DFT results

BaHfSi3O9 [#188] by Boltzmann equation in r2SCAN → coherence fraction κ_C/(κ_P + κ_C) at 300 K from r2SCAN BTE calculations 11.00 %, lattice thermal conductivity anisotropy ratio κ_max/κ_min at 300 K (BTE, r2SCAN) 1.57, r2SCAN BTE phonon thermal conductivity κ_ph in the direction of poorest heat conduction at 300 K 2.36 W/m-K, r2SCAN average phonon linewidth-to-frequency ratio at 300 K 1.8 %, lattice thermal conductivity (κ_xx + κ_yy + κ_zz)/3 at 300 K (r2SCAN, BTE) 2.81 W/m-K
KYbAsO4 [#148] by r²SCAN → ΔE_f -2.21 eV per atom